First-principles data

formula & space group & theory & result \\
\hline
Ti2CrIr5 & Pbam & r2SCAN with spin–orbit coupling & orbital moments (spins along a, Ti) 0.005 μB; orbital moments (spins along a, Cr) 0.078 μB; orbital moments (spins along b, Ti) 0.004 μB; orbital moments (spins along b, Cr) 0.060 μB \\
K2VF5 & Immm & r2SCAN+U & bulk modulus 41 GPa \\